Computed values

When cubic Al₅O₁₂Sc₃ (Ia3̄d, cubic) is calculated with HSE06, the conventional cell volume (Z = 8) is 1586 Å³.
When orthorhombic Cd₂Mg₂S₃Se (Pmm2, orthorhombic) is calculated with PET-MAD-S 1.6+D3(BJ) (machine-learned potential), the cell volume V is 195.5 Å³ and the number of formula units Z is 1.